Simulation summary

Within r²SCAN+rVV10 with HSE06 band edges, Ni(001) on a polar orthorhombic hafnia-structured ZrO2(100) substrate is found to have an n-type Schottky barrier of 1.54 eV. As measured, Ni on ZrO2 has a Schottky barrier for electrons of 3.2 eV (ALD film on (100) Si, internal photoemission).
Er3Si5 on Si(110), with segregated W was studied in r²SCAN with HSE06 band edges (remark: this method failed its lab check; 4f levels left out), where its n-type Schottky barrier equals 0.53 eV and its p-type Schottky barrier equals 0.59 eV.